Computed values

r2SCAN meta-GGA predicts that V2ZnAl [P4/mmm] has an electrons per atom (filled shells, V 3d) of 4.1, a band centre from the Fermi level (filled shells, V 3d) of -1.85 eV, an electrons per atom (filled shells, Zn 3d) of 9.9, a band centre from the Fermi level (filled shells, Zn 3d) of -7.53 eV, an electrons per atom (filled shells, Al 3p) of 2.5 and a band centre from the Fermi level (filled shells, Al 3p) of -3.89 eV.
r²SCAN+rVV10 gives Li2GeBr4 [Fdd2, no. 43] an electrons per atom (filled shells, Ge 4s) of 1.9, a band centre from the valence band top (filled shells, Ge 4s) of -6.26 eV, an electrons per atom (filled shells, Ge 4p) of 1.7, an electrons per atom (filled shells, Br 4p) of 5.5 and a band centre from the valence band top (filled shells, Br 4p) of -2.49 eV.
r2SCAN meta-GGA predicts that Sc2Pt4InSi [Amm2] has an electrons per atom (filled shells, In 5p) of 2.4, a band centre from the Fermi level (filled shells, In 5p) of -3.69 eV, an electrons per atom (filled shells, Si 3p) of 2.8 and a band centre from the Fermi level (filled shells, Si 3p) of -4.58 eV.
r²SCAN+rVV10 predicts that Rb2LiCmCl6 [Fm-3m, no. 225] has an electrons per atom (filled shells, Rb 4p) of 6.0, a band centre from the valence band top (filled shells, Rb 4p) of -9.16 eV, an electrons per atom (filled shells, Cm 6d) of 1.8, an electrons per atom (filled shells, Cm 5f) of 7.1, a band centre from the valence band top (filled shells, Cm 5f) of -1.11 eV and an electrons per atom (filled shells, Cl 3p) of 5.6.
r²SCAN+U+rVV10 gives Cs2VBr4Cl2 [Fmmm, no. 69] an electrons per atom (filled shells, Cs 5p) of 6.0, a band centre from the valence band top (filled shells, Cs 5p) of -6.57 eV, an electrons per atom (filled shells, V 3d) of 3.4, a band centre from the valence band top (filled shells, V 3d) of -2.59 eV, an electrons per atom (filled shells, Br 4p) of 5.5 and a band centre from the valence band top (filled shells, Br 4p) of -1.52 eV.
r2SCAN meta-GGA gives MgAu5Zn2 [Fmm2] an electrons per atom (filled shells, Au 5d) of 9.8, a band centre from the Fermi level (filled shells, Au 5d) of -4.94 eV, an electrons per atom (filled shells, Zn 3d) of 10 and a band centre from the Fermi level (filled shells, Zn 3d) of -7.78 eV.
r2SCAN meta-GGA predicts that Sc2ZrPt9 [P4/mmm, no. 123] has an electrons per atom (filled shells, Sc 3d) of 1.8, a band centre from the Fermi level (filled shells, Sc 3d) of -3.13 eV, an electrons per atom (filled shells, Zr 4d) of 2.9, a band centre from the Fermi level (filled shells, Zr 4d) of -3.71 eV, an electrons per atom (filled shells, Pt 5d) of 9.0 and a band centre from the Fermi level (filled shells, Pt 5d) of -3.44 eV.
r2SCAN meta-GGA predicts that Zr3GeN2 [P63/mmc, no. 194] has an electrons per atom (filled shells, Zr 4d) of 2.7, a band centre from the Fermi level (filled shells, Zr 4d) of -3.40 eV, an electrons per atom (filled shells, Ge 4s) of 1.4, a band centre from the Fermi level (filled shells, Ge 4s) of -8.91 eV, an electrons per atom (filled shells, Ge 4p) of 2.8 and a band centre from the Fermi level (filled shells, Ge 4p) of -3.18 eV.
r²SCAN+U gives rutile chromium dioxide [P42/mnm, no. 136] an electrons per atom (filled shells, Cr 3d) of 3.9, a band centre from the Fermi level (filled shells, Cr 3d) of -3.40 eV, an electrons per atom (filled shells, O 2p) of 4.8 and a band centre from the Fermi level (filled shells, O 2p) of -3.82 eV.
r2SCAN meta-GGA gives Y2Fe2Rh3B4 [Fmmm, no. 69] an electrons per atom (filled shells, B 2p) of 2.5 and a band centre from the Fermi level (filled shells, B 2p) of -4.06 eV.
r2SCAN meta-GGA gives Y2PdGa [P4/mmm] an electrons per atom (filled shells, Y 4d) of 2.0, a band centre from the Fermi level (filled shells, Y 4d) of -2.23 eV, an electrons per atom (filled shells, Pd 4d) of 9.3, a band centre from the Fermi level (filled shells, Pd 4d) of -3.37 eV, an electrons per atom (filled shells, Ga 4s) of 1.2 and a band centre from the Fermi level (filled shells, Ga 4s) of -6.37 eV.
r2SCAN meta-GGA predicts that Mg2PtCu [Fm-3m, no. 225] has an electrons per atom (filled shells, Pt 5d) of 9.5, a band centre from the Fermi level (filled shells, Pt 5d) of -3.42 eV, an electrons per atom (filled shells, Cu 3d) of 9.9 and a band centre from the Fermi level (filled shells, Cu 3d) of -3.04 eV.
r2SCAN meta-GGA predicts that La2Pd5P2 [P4/mmm, no. 123] has an electrons per atom (filled shells, P 3p) of 3.6 and a band centre from the Fermi level (filled shells, P 3p) of -4.69 eV.
r2SCAN meta-GGA predicts that NdCr2Si2 [I4/mmm, no. 139] has an electrons per atom (filled shells, Nd 5d) of 2.3, a band centre from the Fermi level (filled shells, Nd 5d) of -2.25 eV, an electrons per atom (filled shells, Cr 3d) of 5.0, a band centre from the Fermi level (filled shells, Cr 3d) of -1.88 eV, an electrons per atom (filled shells, Si 3p) of 3.1 and a band centre from the Fermi level (filled shells, Si 3p) of -2.75 eV.
r2SCAN meta-GGA gives V2BC [Cmcm] an electrons per atom (filled shells, V 3d) of 3.8, a band centre from the Fermi level (filled shells, V 3d) of -3.06 eV, an electrons per atom (filled shells, B 2p) of 2.6, a band centre from the Fermi level (filled shells, B 2p) of -4.58 eV, an electrons per atom (filled shells, C 2p) of 3.3 and a band centre from the Fermi level (filled shells, C 2p) of -4.59 eV.
r²SCAN+U predicts that Cd3PuO6 [P-1] has an electrons per atom (filled shells, O 2p) of 4.9 and a band centre from the valence band top (filled shells, O 2p) of -2.43 eV.